Computed values

When cubic CoTa (space group No. 221) is calculated with DFT-LDA (remark: not the ground state; doubtful), the cell volume V (2 atoms) is 26.99 Å³.
When monoclinic RuK2Br6 (space group No. 14) is calculated with r²SCAN, the volume of the conventional unit cell (18 atoms) is 559.4 Å³ and the volume per atom is 31.08 Å³.
When rhombohedral RuTiCN (space group No. 160) is calculated with r²SCAN, the unit cell volume (hexagonal axes) is 121.7 Å³ and the number of atoms in the cell is 12.
We ran r2SCAN+rVV10 on tetragonal TaZr4C4 (space group No. 87) and found that its unit-cell volume (Z = 2) is 250.9 Å³.
When rhombohedral GaInNAs (space group No. 160) is calculated with GGA-PBEsol, the cell volume (hexagonal axes, 12 atoms) is 188.0 Å³.
When LuAgOS (space group I-4m2) is calculated with PET-MAD-S 1.6 (machine-learned potential), the cell volume is 273.0 Å³ and the number of atoms in the cell is 16.
When cubic HfPbO3 is calculated with vdW-DF, the volume of the unit cell (5 atoms) is 73.99 Å³.
When monoclinic Al16Cu16PoSe16S15 (space group No. 5) is calculated with r2SCANh, the unit cell volume (128 atoms) is 2592 Å³.
When cubic In8Au3Cu (space group No. 221) is calculated with GGA-PBEsol, the cell volume V (Z = 1) is 270.2 Å³.
We ran HSE on tetragonal CdFe2Mn (space group No. 123) and found that its volume of the unit cell (4 atoms) is 62.77 Å³.
When rhombohedral BiPbNi3S2 (space group No. 166) is calculated with r²SCAN, the unit-cell volume (hexagonal axes) is 378.4 Å³ and the number of formula units Z is 3.
When monoclinic CdCu2GeTe2S2 (space group No. 5) is calculated with r²SCAN, the cell volume is 382.4 Å³ and the number of formula units Z is 2.
When trigonal Mg5HgS3Se3 (space group No. 156) is calculated with SCAN, the cell volume is 296.7 Å³, the number of formula units Z is 1 and the volume per atom is 24.73 Å³.
We ran vdW-DF2 on monoclinic Sr2GeS4 (space group No. 11) and found that its cell volume is 379.2 Å³ and its number of formula units Z is 2.
When orthorhombic TiZrSi2 (space group No. 47) is calculated with GGA-PBE, the unit cell volume is 65.55 Å³ and the number of formula units Z is 1.
When orthorhombic AgPdSc (space group No. 63) is calculated with PET-MAD-S 1.6 (machine-learned potential), the cell volume V is 211.0 Å³, the number of atoms in the cell is 12 and the volume per atom is 17.58 Å³.